[r2SCAN] Zn2LaSi2 (P4/mmm): volume of the conventional unit cell = 93.57 Å³, number of formula units Z = 1
[PBEsol] Ba4SrAu2S7O (Cm): cell volume V = 762.6 Å³, number of atoms in the cell = 30
[PET-MAD-S 1.6 (machine-learned potential)] CdSiAs2 (P3m1): unit-cell volume (4 atoms) = 99.65 Å³
[r2SCAN] A15 Mo3Pt (Pm-3n): unit cell volume = 124.2 Å³, number of formula units Z = 2